DFT results

## monoclinic ordered SiSe0.5S1.5 (C2)
GLLB-SC results
calculated band gap: 4.86 eV

## monoclinic LiTl2NpSe4 (P2/m)
HSE results
calculated band gap: 0.40 eV

## cubic AgF (Pm-3m)
r2SCAN+rVV10 results
calculated band gap: 0.00 eV
experiment: AgF (rocksalt, Fm-3m): band gap = 2.8 eV (indirect)

## triclinic C14H8CuF4O5 (P-1)
HSE results
calculated band gap: 3.55 eV